First-principles data

TaZn (P4/nmm, no. 129)
functional: r2SCAN+D3(BJ)+SOC
unit-cell volume: 64.99 Å³
number of atoms in the cell: 4
volume per atom: 16.25 Å³